Mn2Rh5SiB2 [P4/mbm]
functional: r²SCAN
net magnetization: 0.0 Bohr magnetons per atom

orthorhombic Gd2Mg3PdRh2Y [Amm2, orthorhombic]
functional: r²SCAN
net magnetization: 0.0 Bohr magnetons per atom

monoclinic CuF8Sr2 [C2/m, monoclinic], with the lattice vectors of Ca2CuF8
functional: r²SCAN
net magnetization: 0.1 Bohr magnetons per atom

Pd6GaSb2 [P-62m]
functional: r²SCAN
net magnetization: 0.0 Bohr magnetons per atom

monoclinic CoNa2O3 [C2/m, monoclinic]
functional: r²SCAN+U
net magnetization: 0.0 Bohr magnetons per atom

C34H24F6MnN4O8 [P-1]
functional: r²SCAN+rVV10
net magnetization: 0.1 Bohr magnetons per atom

cubic BaIrO3 [Pm-3m, cubic]
functional: PBE
net magnetization: 0.0 Bohr magnetons per atom
measured: BaIrO3 (9R, C2/m): saturation moment per atom 0.006 μB (single crystal, weak ferromagnetism, approximate, below Tc)

monoclinic BaS4Sn3 [Pm, monoclinic]
functional: r²SCAN+rVV10
net magnetization: 0.0 Bohr magnetons per atom

tetragonal Fe4Ir15V [P4/mmm, tetragonal]
functional: r²SCAN
net magnetization: 0.0 Bohr magnetons per atom

ilmenite KO3Sb
functional: r²SCAN+rVV10
net magnetization: 0.0 Bohr magnetons per atom

orthorhombic Li2O5SiTi [Pnma, orthorhombic]
functional: r²SCAN
net magnetization: 0.0 Bohr magnetons per atom

tetragonal Ce2CrIrO2P2 [P-4m2, tetragonal]
functional: r²SCAN
net magnetization: 0.5 Bohr magnetons per atom

C16H32CoN2O16P4 [P-1]
functional: r²SCAN+rVV10
net magnetization: 0.0 Bohr magnetons per atom

hexagonal Al3Lu2Ru [P63/mmc, hexagonal]
functional: r²SCAN
net magnetization: 0.0 Bohr magnetons per atom

monoclinic Li2MnS4Sc [P2/m, monoclinic]
functional: r²SCAN
net magnetization: 0.5 Bohr magnetons per atom

Ru4IrRhSi2 [P-4m2], on the lattice of Fe4IrRhSi2
functional: r²SCAN
net magnetization: 0.7 Bohr magnetons per atom